Calculated properties

Compound  Space group  Functional  Result
M'-LuTaO₄  #13  DFT (PBEsol)  cell volume 141.6 Å³; number of atoms in the cell 12
tetragonal tantalum vanadium sulfide (TaVS₅)  #107  DFT-LDA  cell volume (14 atoms) 423.6 Å³; volume per atom 30.25 Å³
tetragonal silver gallium telluride (AgGaTe₂)  #140  vdW-DF-cx  cell volume 404.0 Å³; number of atoms in the cell 16
orthorhombic GaB₂As₃  #44  PBEsol+D3(BJ)  cell volume 190.8 Å³; number of atoms in the cell 12
cubic intermetallic ZrIrCoAl  #216  DFT-LDA  cell volume (16 atoms) 229.5 Å³
rhombohedral intermetallic CoPt₂Pd₃  #155  DFT (PBEsol)  cell volume (hexagonal axes, Z = 3) 256.1 Å³
monoclinic titanium platinum sulfide (TiPtS₄)  #10  PBE+D3(BJ)  cell volume 109.0 Å³; number of formula units Z 1; volume per atom 18.17 Å³
Mg5S4Se  Cm  DFT (PBEsol)  cell volume 464.1 Å³; number of formula units Z 2
Ag2MnSnSe4  I-42m  DFT (PBEsol)  cell volume (16 atoms) 414.4 Å³
tetragonal scandium hafnium nitride (ScHfN₂)  #123  r2SCAN meta-GGA  cell volume 45.68 Å³; number of atoms in the cell 4
D019 Co₃Pt  -  DFT (PBEsol)  cell volume (8 atoms) 93.60 Å³
orthorhombic yttrium magnesium silicide (Y₆Mg₅Si₄)  #71  r2SCAN meta-GGA  cell volume 732.0 Å³; number of atoms in the cell 30
Ba6Te2S3Se  C2  r2SCAN meta-GGA  cell volume 895.0 Å³; number of formula units Z 2
orthorhombic molybdenum carbide (Mo₃C₂)  #63  r2SCAN meta-GGA  cell volume 226.4 Å³; number of formula units Z 4
rhombohedral Y₂ZnGeO₆  #146  DFT-LDA  cell volume (hexagonal axes, 30 atoms) 328.7 Å³
GeBiSb3Te7  P3m1  rev-vdW-DF2  cell volume (12 atoms) 384.6 Å³